O3-NaRhO$_{2}$ by LDA (remark: without LO-TO splitting) -> highest zone-center phonon 544 cm-1